Computed values

When ScTi2CrO6 [R3, No. 146] is calculated with GGA-PBEsol (remark: doubtful), the net spin moment is 0.10 μB per atom. When Zn4P6N12S [I-43m, No. 217] is calculated with r²SCAN, the electronic contribution to the dielectric constant is 4.23, the ionic contribution to the dielectric constant is 3.86, the optical index n is 2.06, the refractive index anisotropy (Δn) is 0.000, the electronic zero-frequency reflectivity R(0) is 0.119 and the α_el is 33.8 Å³ per formula unit.